crystal & symmetry & case & method & remark & result \\
\hline
CMoN4Nb4 & P3m1 & neutral antisite Nb on the Mo sublattice, 40-site supercell, all Δμ = 0 relative to the elemental phases & LDA & doubtful: it includes the strain energy of another functional's geometry & energy of formation -0.96 eV \\
BiSbTeO$_{6}$ & P$\bar{3}$1c & - & r2SCAN & - & distance between the nearest antimony and oxygen atoms 2.00 Å; distance between the nearest tellurium and oxygen atoms 2.18 Å; distance between the nearest bismuth and oxygen atoms 2.41 Å \\
K$_{3}$Ce$_{3}$TiS$_{8}$ & R$\bar{3}$m & - & r2SCAN+rVV10 & - & 3p-projected electron count per K site in the occupied bands 6.0; E$_{F}$-referenced center of mass of the occupied K 3p partial DOS -14.38 eV; 5d-projected electron count per Ce site in the occupied bands 1.7; 3d-projected electron count per Ti site in the occupied bands 2.4 \\
CsLiCdF$_{4}$ & P2$_{1}$/m & - & r2SCAN & - & electron DOS effective mass 0.58 m_e; effective density of states in the conduction band at 300 K 1.1e+19 per cm³; energy offset of the second conduction band from the first 2.62 eV; hole effective mass 20 m_e; valence-band density-of-states effective mass 24 m_e; effective DOS N$_{v}$ (T = 300 K) 2.9e+21 per cm³ \\
Co (0001) on top of Ti-terminated Ti$_{2}$AlC (0001) & - & - & r2SCAN+rVV10 & this method failed its lab check & work of separation 4.45 J m⁻²; min(W$_{sep}$, 2γ_metal) 4.45 J m⁻²; θ$_{c}$ 42 ° \\
Ag$_{2}$CuZnCl$_{6}$ & P1 & - & r2SCAN & - & calculated smallest direct band-gap energy E$_{g}$,dir 0.40 eV \\
LuAlH$_{5}$F & I4mm & - & PBEsol+D3(BJ) & doubtful & orientationally averaged effective hole mass (harmonic average) 0.636 m_e \\
K2GeO2 & P-1 & - & r2SCAN & - & electron DOS effective mass 1.2 m_e; effective density of states in the conduction band at 300 K 3.1e+19 per cm³; energy offset of the second conduction band from the first 0.67 eV; hole effective mass 2.2 m_e; valence-band density-of-states effective mass 2.9 m_e; effective DOS N$_{v}$ (T = 300 K) 1.2e+20 per cm³ \\
Ti$_{2}$Pt$_{2}$GeSn & R3m & - & LDA & doubtful: it includes the strain energy of another functional's geometry & ΔH$_{f}$ -0.87 eV/atom \\
RuPtO4 & Cmmm & at 2 GPa & r2SCAN & - & calculated bandgap energy 0.00 eV \\
2H delafossite CuFeO$_{2}$ & - & at T = 600 K & r2SCAN+U & - & median mean free path of heat-carrying phonons 41 nm; median group speed of heat-conducting phonon modes 3.9 km s⁻¹; median τ$_{ph}$ (heat carriers) 9.6 ps \\
crystalline Ta$_{3}$YN$_{4}$ on an a-ZrO$_{2}$ substrate & - & - & r2SCAN with HSE06 band edges & a learned potential made the glass; doubtful & p-type Schottky barrier height 4.043 eV \\